compound & symmetry & theory & result \\
\hline
ordered Al0.5In0.5 & Pm-3m, #221 & DFT (PBE) & cell volume (2 atoms) 45.06 Å³ \\
CsLuZn3Te5 (cesium lutetium zinc telluride) & R3m, #160 & r2SCAN meta-GGA & cell volume (hexagonal axes, Z = 3) 973.8 Å³ \\